Simulation summary

DFT (r2SCAN) run on Ba3Nb2O7 in I4/mmm finished: phonon energy at which the cumulative resistivity at 77 K reaches 50% of its total = 14 meV
r2SCAN + spin-orbit coupling run on Ba2ZnSbP in P21/m (remark: The undoped crystal's own electrons and holes change the coefficient by 10 μV/K or more up to 10¹⁸ per cm³ at 600 K and up to 10¹⁹ at 900 K, and the second set's often at heavier doping and lower temperature too. Those values hang on the gap, and on giving electrons and holes the same relaxation time. r2SCAN usually makes a gap too narrow. HSE06 gives these bands a gap of 0.92 eV) finished: undoped thermopower at 600 K with ∇T along the direction of best electrical conduction = 356 μV/K, undoped thermopower at 900 K with ∇T along the direction of best electrical conduction = 228 μV/K, Seebeck coeff. (intrinsic, 2nd most conductive direction, 600 K) = -44 μV/K, Seebeck coeff. (intrinsic, 2nd most conductive direction, 900 K) = -28 μV/K, Seebeck coefficient S of the undoped material at 600 K along the principal axis of lowest conductivity = -326 μV/K, Seebeck coefficient S of the undoped material at 900 K along the principal axis of lowest conductivity = -285 μV/K
DFT (r2SCAN) run on (01-1) α-zinc molybdate surface, terminated by O over 2 O, from the bulk band edges finished: surface electron affinity (EA) = 3.6 eV
DFT-PBEsol run on Hf2Co3NiSi4 in P-4m2 finished: bulk modulus K = 197 GPa
DFT-PBEsol run on Pb2Cd2BeSe5 in Cm finished: effective mass of electrons = 0.77 m_0
DFT (r2SCAN) run on BaSrPt2Ga2 in P-3m1 finished: Vzz(Ba) = -15.3 ×10²¹ V/m², electric field gradient asymmetry η at the barium nucleus = 0.00, Ba quadrupolar coupling magnitude = 87.1 MHz, highest Ba NQR frequency = 43.5 MHz, Vzz(Sr) = -4.86 ×10²¹ V/m², electric field gradient asymmetry η at the strontium nucleus = 0.00
DFT (r2SCAN) run on (100) ZrTiN2 surface in P4/mmm, terminated by a half layer of ZrN over TiN finished: half the trace of the surface stress tensor (tensile positive) = 1.8 N/m
DFT (r2SCAN) run on Y5Ge3 in I4/mcm finished: density of electronic states at εF = 0.66 per eV per atom
HISS run on LaBr2Cl in Cmcm finished: mean atomic volume = 33 Å³/atom
r2SCAN+SOC run on CaRhN in P42/mmc finished: mean density of states in a window of roughly ±0.4 eV centred on EF = 0.395 states/eV per atom
r2SCAN+rVV10 run on Cs2Bi8Se13 in P21/m finished: electron occupation of the 5p subshell per cesium atom = 6.0, mean energy of the filled cesium 5p states measured from the valence band edge = -8.35 eV, electron occupation of the 6s subshell per bismuth atom = 2.0, mean energy of the filled bismuth 6s states measured from the valence band edge = -10.55 eV, electron occupation of the 6p subshell per bismuth atom = 2.3, electron occupation of the 4p subshell per selenium atom = 4.6
r2SCANh run on Mg11GaSe4S8 in P1 finished: calculated band gap = 2.0 eV
r2SCAN+rVV10 run on Al2O3(0001) [R-3c] grown on MoS2(0001) [R3m] finished: interfacial work of separation = 0.43 J/m², shortest interfacial contact distance = 2.78 angstrom, interface dipole barrier = 0.66 eV
HSE06 + spin-orbit coupling run on Si0.5Ge0.5–Si0.3125Ge0.6875 heterointerface, strained to Si0.25Ge0.75 (001) finished: conduction band offset of Si0.3125Ge0.6875 with respect to Si0.5Ge0.5 = 0.190 eV, valence band offset of Si0.5Ge0.5 with respect to Si0.3125Ge0.6875 = -0.114 eV, calculated energy gap of Si0.5Ge0.5 = 0.826 eV, calculated energy gap of Si0.3125Ge0.6875 = 0.902 eV
r2SCAN shifted to the HSE06 gap run on SrSiO3 in R-3c finished: index of refraction at 589 nm for light polarized perpendicular to the c-axis = 1.63, index of refraction for c-polarized light (589 nm) = 1.64; vs expt.: SrSiO3 (C2/c): refractive index 1.637 (at 589 nm, along c); SrSiO3 (hexagonal SrSiO3): refractive index 1.596 (single crystal, at 656.3 nm, in the basal plane)
DFT (r2SCAN) run on (101) hafnium dioxide surface in P42/nmc, terminated by O over O and 2 Hf, from the bulk band edges finished: surface electron affinity (EA) = 2.3 eV; vs expt.: HfO2 (phase not stated): surface electron affinity 2.7 eV
HSE06 + spin-orbit coupling run on AlAs0.0625P0.9375–In0.1875Al0.375Ga0.4375P heterointerface, strained to Al0.5625Ga0.4375P (001) finished: conduction band offset of In0.1875Al0.375Ga0.4375P with respect to AlAs0.0625P0.9375 = 0.315 eV, valence band offset of AlAs0.0625P0.9375 with respect to In0.1875Al0.375Ga0.4375P = -0.386 eV, calculated energy gap of AlAs0.0625P0.9375 = 2.163 eV, calculated energy gap of In0.1875Al0.375Ga0.4375P = 2.092 eV
DFT (r2SCAN) run on (110) ZnAl2GeN4 surface in I-42m finished: depth of the conduction band minimum below the vacuum level in semilocal DFT = 2.99 eV, VBM depth below vacuum (semi-local functional) = 6.36 eV
DFT (r2SCAN) run on Y2Si4CN6 in P21/c finished: one-dimensional r.m.s. amplitude of vibration of yttrium atoms at 298 K = 0.073 angstrom, one-dimensional r.m.s. amplitude of vibration of silicon atoms at 298 K = 0.055 angstrom, one-dimensional r.m.s. amplitude of vibration of carbon atoms at 298 K = 0.057 angstrom, one-dimensional r.m.s. amplitude of vibration of nitrogen atoms at 298 K = 0.075 angstrom
DFT (r2SCAN) run on Sr2Cu3AgP4 in P-4m2 finished: single-crystal elastic constant C11 = 122 GPa, single-crystal elastic constant C12 = 74.0 GPa, single-crystal elastic constant C13 = 69.1 GPa, single-crystal elastic constant C33 = 138 GPa, single-crystal elastic constant C44 = 52.5 GPa, single-crystal elastic constant C66 = 32.0 GPa
hybrid DFT (HSE06) run on Ba2SrSnSe4 in P2/m, (10-1) surface, ending in BaSnSe2 over Se, from the bulk band edges finished: E_vac − E_VBM = 4.8 eV
PET-MAD-S 1.6+D3(BJ) (machine-learned potential) run on polonium dioxide in Fm-3m, ε_biax = +1% in the (001) plane finished: min. optical phonon freq. at Γ (imag. as negative) = -84.81 cm⁻¹
DFT (r2SCAN) run on TiRhIr in P63/mmc finished: titanium 3d density of states at the Fermi energy per eV per titanium atom = 0.45, rhodium 4d density of states at the Fermi energy per eV per rhodium atom = 0.34, iridium 5d density of states at the Fermi energy per eV per iridium atom = 0.35
hybrid DFT (HSE06) run on HZO in Pc, Y dopant on a Zr site complexed with H in an interstitial position, ordered mixed crystal finished: association energy ((Y_Zr-H_i)⁺¹ from Y_Zr⁰ + H_i⁺¹, positive if bound) = 0.10 eV, association energy ((Y_Zr-H_i)⁰ from Y_Zr⁻¹ + H_i⁺¹, positive if bound) = 0.21 eV, association energy ((Y_Zr-H_i)⁻² from Y_Zr⁻¹ + H_i⁻¹, positive if bound) = 0.17 eV